First-principles data

ZrCu2Ga2 (#139) / DFT (r2SCAN) / CIE 1976 lightness: 74 / CIELAB red-green coordinate a*: 1 / b* value: 8 / chroma C*: 8
SrLa2SnO6 (R3) / DFT (r2SCAN) / E_above_hull: 75 meV/atom / cohesive energy per atom: 6.00 eV atom⁻¹ / ρ_calc: 6.13 g/cm3 / E_form (SOC): -3.005 eV atom⁻¹
NaP15 (#2), free carriers (electrons) / r²SCAN with spin–orbit coupling / S at carrier concentration 1e+18 cm⁻³ and T = 600 K: -643 uV/K / S at carrier concentration 1e+19 cm⁻³ and T = 600 K: -445 uV/K / S at carrier concentration 1e+20 cm⁻³ and T = 600 K: -251 uV/K / S at carrier concentration 1e+21 cm⁻³ and T = 600 K: -92 uV/K
vanadium trifluoride oxide (VOF3) (#14) / r²SCAN+rVV10 / Pugh's ratio B/G: 1.42 / longitudinal sound velocity vL: 3.53 km/s / S-wave velocity VS: 2.13 km/s / vm: 2.35 km/s / characteristic Debye temperature Θ: 301 K / amorphous limit of the lattice thermal conductivity: 0.80 W/(m·K)
TlBa4SbO8 (#65) / DFT (r2SCAN) / average Bader volume of Tl: 14.5 Å3 / average Bader volume of Ba: 24.5 Å3 / average Bader volume of Sb: 8.8 Å3 / average Bader volume of O: 15.0 Å3
ZrHSeBr (#160) / r²SCAN with spin–orbit coupling / Eg (r2SCAN+SOC): 1.90 eV
Ag2MgGaS4 (I-4) / DFT (r2SCAN) / worst-axis resistivity scaling figure of merit ρ0 × λ: 44.9 ×10⁻¹⁶ Ω m² / current spin polarization: -27 %
ZnV2O6 (Amm2), neutral O vacancy (2-fold site), 36-atom cell / r²SCAN+D3(BJ)-ATM (remark: doubtful: the cell isn't fully relaxed) / net magnetic moment of the simulation cell (spin only): 2 Bohr magnetons / largest on-site spin moment: 0.736 Bohr magnetons
LaRhAu2 (#123) / DFT (r2SCAN) / closest Au–Au contact distance: 2.94 angstrom / distance between the nearest lanthanum and rhodium atoms: 2.94 angstrom
YZrCo2Al (Imm2) / DFT (r2SCAN) / stiffness matrix element C44: 29.1 GPa / stiffness matrix element C55: 50.9 GPa / stiffness matrix element C66: 56.5 GPa
α-Al2O3 (R-3c), Ge on Al's site next to N on O's site / DFT (r2SCAN) (remark: Ge_Al–N_O(+4) may not be converged) / E_bind (positive = bound) for Ge_Al^+ + N_O^3+ ⇌ (Ge_Al–N_O)^4+: -1.12 eV
Sr6SeS5 (#12), Li substitutional on Sr (Li_Sr), lattice site 8j, frac. coords. 0.25 0.33 0.75, grown under conditions where the defect forms most readily / r²SCAN+rVV10 with HSE06 band edges / defect formation energy at mid-gap: 0.58 eV
Zn2TiON2 (#36) / DFT (r2SCAN) (remark: signs depend on the cell's orientation) / linear electro-optic coefficient r33: -4.35 pm/V / linear electro-optic coefficient r51: 1.80 pm/V / linear electro-optic coefficient r13: 1.38 pm/V / linear electro-optic coefficient r42: 1.12 pm/V / linear electro-optic coefficient r23: 0.58 pm/V
Sc2TcAu (#225) / DFT (r2SCAN) / volume: 18 Å³ per atom
La2MgMoO6 (#14) / r²SCAN+U / average electron effective mass: 26.00 m_0
manganese(II) metasilicate (MnSiO3) (#60) / hybrid DFT (HSE06) / calculated lowest direct bandgap: 4.23 eV